[r²SCAN] Mn2Co (I4/mmm, No. 139): electron occupation of the 3d subshell per manganese atom = 5.7, barycentre of the filled part of the Mn 3d band referenced to the Fermi energy = -2.48 eV, electron occupation of the 3d subshell per cobalt atom = 7.9, barycentre of the filled part of the Co 3d band referenced to the Fermi energy = -1.80 eV
[r²SCAN] Ca3Ir2Ge2 (Pbcm, No. 57), Mössbauer signal from 193Ir nuclei: Ir IS vs. Ir metal = 0.66 mm/s
[r2SCAN+rVV10 shifted to the HSE06 gap] AgScUSe4 (Imma, No. 74): theoretical offset of the absorption onset above the band gap = 0.01 eV, absorption threshold for vertical transitions at α = 10 μm⁻¹ = 2.12 eV, coefficient of direct absorption for 589 nm light = 9.1 per μm, ideal PCE at 0.5 μm absorber thickness (direct transitions only) = 25.9 %
[r²SCAN] Cu4AgAu3 (I4/mmm, No. 139): optical absorption per unit volume of a small spherical particle in water between 400 and 700 nm = 31 μm²/μm³, optical absorption per unit volume of a small spherical particle in water between 700 and 1350 nm = 1.1 μm²/μm³